{"compound": "Ta7Mo", "space_group": "I4/mmm", "system": "+1.5% biaxial strain in the (001) plane, other dimensions held", "method": "TM", "density of states within about 0.2 eV of the Fermi level [states/eV per atom]": 1.222, "energy relative to the unstrained cell [meV/atom]": 10.64, "mean in-plane stress, positive in tension [GPa]": 6.411}
{"compound": "BaIrPtO6", "space_group": "P312", "system": "-0.5% biaxial strain in the (0001) plane", "method": "DFT-LDA", "density of states within about 0.2 eV of the Fermi level [states/eV per atom]": 0.793, "spin polarisation near the Fermi level [%]": 5.67, "largest spin moment on one atom [μB]": 0.387}
{"compound": "PbGeTe4", "space_group": "I422", "system": "+1% biaxial strain in the (001) plane", "method": "r2SCAN+SOC", "density of states within about 0.2 eV of the Fermi level [states/eV per atom]": 0.127, "energy relative to the unstrained cell [meV/atom]": 1.603, "mean in-plane stress, positive in tension [GPa]": 0.828}
{"compound": "NaCrF6", "space_group": "Fm-3m", "system": "(001) facet, 8.1 Å film", "method": "DFT-LDA", "density of states within about 0.2 eV of the Fermi level [states/eV per atom]": 0.966, "spin polarisation near the Fermi level [%]": 100, "largest spin moment on one atom [μB]": 0.923}